Calculated properties

Q: What does r²SCAN give for Cu3Mg2Gd (P4/nmm)?
A: The mass density is 6.30 g/cm3, the E_hull (compound itself excluded from the hull) is 70 meV/atom, the cohesive energy per atom is 3.29 eV/atom and the density of states at the Fermi level is 0.46 per eV per atom.

Task: estimate the r²SCAN+U result for Ir4Cu3CeO12 (Im-3).
Answer: mass density 10.12 g/cm3, E_hull (compound itself excluded from the hull) 96 meV/atom and density of states at the Fermi level 0.34 per eV per atom

Task: estimate the r²SCAN result for Zr4YSi3 (Ama2) (no spin).
Answer: mass density 5.53 g/cm3, cohesive energy per atom 5.93 eV/atom and density of states at the Fermi level 0.452 per eV per atom

Task: estimate the r²SCAN+U result for FeMgF6 (P42nm) (element: Li).
Answer: average Li binding energy at interstitial sites 6.82 eV/atom, V_avg for Li intercalation 6.82 V, volumetric strain ΔV/V0 due to filling with Li -0.5 %, moles of Li atoms taken up per mole of host formula units 1 and energy above the convex hull of competing phases when fully loaded with lithium -11 meV/atom

Q: What does GGA-PBE give for Zr3BeB5 (P-62m)?
A: The enthalpy of formation is -0.90 eV/atom.

Task: estimate the PBE+D3(BJ) result for InAl3P2As2 (P-4m2).
Answer: effective mass of electrons 0.36 m_e

Q: What does the learned potential PET-MAD, at its own relaxed structure and not DFT's give for YB2C (R-3m)?
A: The mean atomic volume of the MLFF-optimized structure is 11.37 Å3/atom, the ML-potential energy of formation for structures optimised with the same potential is -0.604 eV/atom and the ΔE_MLIP vs. competing phases (all phases MLIP-relaxed) is 32 meV/atom.

Q: What does r²SCAN+U+rVV10 give for Na2CrF4 (P21/c)?
A: The enthalpy of formation is -2.87 eV/atom.

Q: What does DD-r²SCANH with spin-orbit coupling give for K2NbO3(OH) (Cm)?
A: The calculated band gap is 4.65 eV.

Q: What does r²SCAN give for WTaTlO6 (Imma)?
A: The cell volume per atom is 15.4 Å3/atom.

Task: estimate the r²SCAN result for Al3YLa2 (P63/mmc).
Answer: enthalpy of formation -0.43 eV/atom

Task: estimate the r²SCAN result for In2Mg2S5 (P-3m1).
Answer: effective mass of electrons 0.24 m_e

Q: What does r²SCAN+rVV10 give for cotunnite-type barium dibromide?
A: The mass density is 4.90 g/cm3, the E_hull (compound itself excluded from the hull) is -844 meV/atom and the cohesive energy per atom is 4.29 eV/atom.
Experimentally, it has a density of 4.79 g/cm³ and a cohesive energy of 3.97 eV per atom.

Task: estimate the SevenNet-0 (machine-learned potential) result for Cd_Au in Al2CuAu (P21/m) (1 in 8).
Answer: substitution energy 1.00 eV

Task: estimate the r²SCAN result for lanthanum monotelluride (P63/mmc).
Answer: mass density 6.31 g/cm3, cohesive energy per atom 4.86 eV/atom and density of states at the Fermi level 0.626 per eV per atom
In experiments on LaTe (cubic, Fm-3m), the density is 6.68 g/cm³ (theoretical density).

Task: estimate the r²SCAN result for Ir4OsCoTa2 (P4/mmm).
Answer: mass density 19.80 g/cm3, cohesive energy per atom 7.71 eV/atom and density of states at the Fermi level 0.52 per eV per atom

Q: What does GGA-PBE give for Ag3Li8O8 (Pmm2)?
A: The enthalpy of formation is -1.15 eV/atom.

Task: estimate the r²SCAN+U+rVV10 result for MoCl3 (P63/mcm).
Answer: mass density 3.29 g/cm3 and E_hull (compound itself excluded from the hull) 45 meV/atom
Measurements on MoCl3 (monoclinic) find a density of 3.74 g/cm³ (298 K).

Q: What does PBE+D3(BJ) give for a sheet of cadmium difluoride (two layers, parallel, F over F)?
A: The binding energy per unit area between the two layers is 0.105 J m-2.

Task: estimate the r²SCAN+rVV10 result for Lu2GeS4 (C2/m).
Answer: enthalpy of formation -1.68 eV/atom

Q: What does r²SCAN+rVV10 give for HoSiS3 (R-3)?
A: The mass density is 4.13 g/cm3.

Q: What does GFN1-xTB (tight binding) give for BAs (P-6m2) (remark: doubtful)?
A: The effective mass of electrons is 0.75 m_e.

Task: estimate the r²SCAN, for the best-conducting or the mean polarisation result for Hf2BTe MAX phase.
Answer: lowest plasmon energy for the most conductive or the average polarisation 18.64 eV

Q: What does GGA-PBE give for SiNCl (Pca21)?
A: The mass density is 2.16 g/cm3, the E_hull (compound itself excluded from the hull) is -12 meV/atom and the cohesive energy per atom is 4.93 eV/atom.